We ran r2SCAN on VW$_4$Mo (space group C2/m, #12) and found that its field gradient Vzz (V) is 0.51 ×10²¹ V/m², its field gradient's asymmetry (V) is 0.32, its quadrupole coupling size (V) is 0.641 MHz, its highest NQR line (V) is 0.136 MHz, its field gradient Vzz (Mo) is -0.62 ×10²¹ V/m² and its field gradient's asymmetry (Mo) is 0.21.